Calculated properties

ReTeS (F-43m, cubic); r2SCAN+rVV10; energy of formation: -0.4 eV/atom
WC-type molybdenum mononitride (P-6m2, hexagonal); HSE06 hybrid DFT; energy of formation: -0.3 eV/atom; vs measured: MoN (phase not stated): formation enthalpy -17 kcal/mol
AlSc4InN6 (P3m1, trigonal); DFT-LDA (remark: doubtful: it includes the strain energy of another functional's geometry); energy of formation: -1.8 eV/atom
CoPtAgCu (Pmm2, orthorhombic); DFT (PBEsol); energy of formation: 0.2 eV/atom
Bi2MnTe4 (R-3m); vdW-DF-cx; energy of formation: -0.2 eV/atom
Fe2NiPdTe8 (C2/m, monoclinic); DFT (PBEsol); energy of formation: -0.2 eV/atom
LiSrAlF6 (P-31c); r2SCAN meta-GGA; energy of formation: -3.9 eV/atom
PtCu3Zn4 (Pmma, orthorhombic); r2SCAN meta-GGA; energy of formation: -0.2 eV/atom
Hf3Zr3TiN8 (R-3m, rhombohedral); r2SCAN meta-GGA; energy of formation: -1.9 eV/atom
ZrTa2C3 (Immm); HSE06 hybrid DFT; energy of formation: -0.9 eV/atom
BaTe6 (P2_1/m, monoclinic); r2SCAN+rVV10; energy of formation: -0.5 eV/atom
thortveitite-type Mn2P2O7 (C2/m); PBE+U; energy of formation: -2.5 eV/atom
Cu3AsSe2S2 (Cmm2), 1 + 1 superlattice; DFT (PBEsol); energy of formation: -0.2 eV/atom
NaSr3PtO6 (R-3c, rhombohedral); r2SCAN meta-GGA; energy of formation: -2.2 eV/atom
Zr3Au2 (P4/mmm, tetragonal); r2SCAN meta-GGA; energy of formation: -0.4 eV/atom
MgCu5In2 (P4/mmm, tetragonal); r2SCAN meta-GGA; energy of formation: 0.0 eV/atom